r2SCAN meta-GGA gives CaBiOsO$_{6}$ in P-31c, no. 163 a net magnetic moment per formula unit of 1.00 μB. r2SCAN meta-GGA predicts that FeCo$_{2}$Ir$_{2}$ZnGa$_{2}$ in P4mm, no. 99 (remark: another spin order may be lower) has a net magnetic moment per formula unit of 5.22 μB. r2SCAN meta-GGA predicts that AgMgP2O7 in C2 has a net magnetic moment per formula unit of 0.00 μB. r2SCAN meta-GGA gives NbVMn6 in P4/mmm a net magnetic moment per formula unit of 2.20 μB. r2SCAN meta-GGA predicts that Sc$_{6}$Fe$_{5}$Al$_{7}$ in P6$_{3}$/mcm, no. 193 has a net magnetic moment per formula unit of 0.00 μB. r2SCAN meta-GGA predicts that Li$_{4}$EuIn in F-43m, no. 216 has a net magnetic moment per formula unit of 0.00 μB. vdW-DF gives Cr$_{3}$Fe$_{2}$Ir$_{4}$ in Immm, no. 71 (remark: not the ground state; doubtful) a net magnetic moment per formula unit of 5.63 μB. HSE06+D3 gives CsAl$_{2}$SbTe$_{2}$ in P4$_{2}$/mmc, no. 131 a net magnetic moment per formula unit of 0.00 μB. r2SCAN+rVV10 predicts that AlHTe in P2$_{1}$, no. 4 has a net magnetic moment per formula unit of 0.00 μB. HSE06+D3 gives CaHI in P4/nmm, no. 129 a net magnetic moment per formula unit of 0.00 μB. r2SCAN+rVV10 predicts that Rb$_{2}$Hg$_{3}$Sn$_{2}$F$_{12}$ in R-3, no. 148 has a net magnetic moment per formula unit of 0.00 μB. r2SCAN meta-GGA predicts that Be$_{8}$B$_{2}$Cl$_{5}$F$_{17}$ in Pm, no. 6 has a net magnetic moment per formula unit of 0.00 μB. DFT (PBE) gives Mg$_{3}$BeB$_{5}$ in P-62m, no. 189 a net magnetic moment per formula unit of 0.00 μB. vdW-DF-cx predicts that FeGe(OH)6 in P1 has a net magnetic moment per formula unit of 4.00 μB. r2SCAN meta-GGA gives NaAlTe$_{2}$ in I222, no. 23 a net magnetic moment per formula unit of 0.00 μB. r2SCAN meta-GGA predicts that Dy$_{2}$CoGa$_{8}$ in P4/mmm, no. 123 (remark: 4f moments left out) has a net magnetic moment per formula unit of 0.00 μB. r2SCAN+rVV10 gives TlThF5 in P21/c a net magnetic moment per formula unit of 0.00 μB. r2SCAN meta-GGA predicts that Mn2AlN4 in Fd-3m has a net magnetic moment per formula unit of 5.00 μB. r2SCAN+rVV10 predicts that orthorhombic ErZrSbO₅ in Pca2₁ (remark: 4f moments left out) has a net magnetic moment per formula unit of 0.00 μB. r2SCAN meta-GGA predicts that FeCo$_{4}$Zn$_{3}$ in P4/mmm, no. 123 (remark: another spin order may be lower) has a net magnetic moment per formula unit of 8.58 μB. r2SCAN meta-GGA gives ZrMo$_{2}$O$_{5}$ in P-1, no. 2 a net magnetic moment per formula unit of 0.00 μB. r2SCAN+rVV10 gives Ag2FeIO6 in R-3 a net magnetic moment per formula unit of 0.00 μB. r2SCAN+rVV10 gives C$_{12}$H$_{12}$N$_{10}$NiO$_{4}$S$_{2}$ in P-1, no. 2 a net magnetic moment per formula unit of 2.00 μB. r2SCAN meta-GGA gives AuTa$_{14}$C$_{7}$S$_{14}$ in R-3, no. 148 a net magnetic moment per formula unit of 0.00 μB. r2SCAN+rVV10 gives Rb$_{2}$HgCl$_{4}$ in P4/mmm, no. 123 a net magnetic moment per formula unit of 0.00 μB. r2SCAN meta-GGA gives Ca$_{4}$GaNbO$_{8}$ in P2$_{1}$/c, no. 14 a net magnetic moment per formula unit of 0.00 μB. optB88-vdW gives Nb$_{2}$Mn$_{3}$Al in P6$_{3}$/mmc, no. 194 (remark: other calculations of this phase find no net moment) a net magnetic moment per formula unit of 2.04 μB. r2SCAN meta-GGA predicts that BaBe(PO$_{4}$)F in Cc, no. 9 has a net magnetic moment per formula unit of 0.00 μB. r2SCAN+U predicts that TlNiPuCl$_{6}$ in P-31c, no. 163 has a net magnetic moment per formula unit of 0.00 μB. DFT-LDA gives V$_{2}$STe$_{3}$ in P-3m1, no. 164 (remark: another spin order may be lower) a net magnetic moment per formula unit of 1.08 μB. r2SCAN meta-GGA predicts that BaHgSnS$_{4}$ in Ama2, no. 40 has a net magnetic moment per formula unit of 0.00 μB. r2SCAN+rVV10 predicts that Cu3SbSe4 in I-42m has a net magnetic moment per formula unit of 0.00 μB.